hybrid DFT (HSE06) predicts that a Pt interstitial defect (Pt_{i}) in anatase (TiO2) has a free-to-bound emission linewidth at room temperature (electron capture in charge state +5) of 0.63 eV.

r²SCAN+rVV10 gives Cu3Au(111) on Nb2C(0001) (anti-CdI2 structure) a work of separation W_sep of 4.09 J/m², a Wad (capped at 2γ_metal) of 3.26 J/m², a Young contact angle θY of 0 degrees and a metal–substrate distance of 2.24 Å.

r²SCAN+rVV10 predicts that monoclinic FeNb3Se10 (Pm, monoclinic) has an interlayer sliding barrier of 3.19 meV/Å² and a sliding energy barrier (higher value if there are two interlayer gaps) of 3.19 meV/Å².

PET-OMat-S (machine-learned potential) predicts that rhombohedral Ag6Sn (R-3m, rhombohedral) has a c11 of 125.6 GPa, a c12 of 68.60 GPa, a c13 of 53.49 GPa, a c33 of 138.7 GPa and a c44 of 12.38 GPa.

PET-MAD-S 1.6 (machine-learned potential) predicts that monoclinic Cd2ZnSeTeS (Cc, monoclinic) has a Hill shear modulus of 18.24 GPa, a polycrystalline Young's modulus (Hill) of 48.88 GPa, a maximum phonon frequency at Γ (simulation cell) of 291.3 cm-1, a mixing energy relative to Cd2ZnSeTe2 and Cd2ZnSeS2 in the Cmc21 structure of 11.02 meV/atom, a Poisson's ratio (Hill) of 0.340 and a longitudinal wave speed cL in a polycrystal of 3.743 km s⁻¹.

DFT (r2SCAN) gives Sr2YRuO6 (P21/c) (at 600 K) a Λ_median of heat-carrying phonons of 11 nm, a κ-weighted median phonon speed of 3.0 km s⁻¹ and a τ_median of heat-conducting phonons of 3.4 ps.

r²SCAN+rVV10 predicts that triclinic KSbSeS (P-1, triclinic) has an average net Bader charge per K atom of 0.81 e, an average net Bader charge per Sb atom of 1.08 e, an average net Bader charge per Se atom of -0.89 e and an average net Bader charge per S atom of -1.00 e.

DFT (r2SCAN) predicts that triclinic Na4SiO4 (P-1, triclinic) has a modulus of elasticity in shear of 35.1 GPa, an elastic modulus of 89.1 GPa, a ν of 0.27, a D_calc of 2.69 g/cm^3, a bulk modulus B of 64.4 GPa and an A^U of 0.47. When it is measured, the density is 2.5 g/cm³.